DFT results

| formula | space group | theory | birefringence Δn at 589 nm for a photon energy below the direct gap | index of refraction at λ = 589 nm (if hν is below the direct bandgap) |
|---|---|---|---|---|
| triclinic BaGa2GeSe6 (BGGSe) | P1, no. 1 | r2SCAN with independent particles and HSE06's gap, at 589 nm | 0.109 | 2.73 |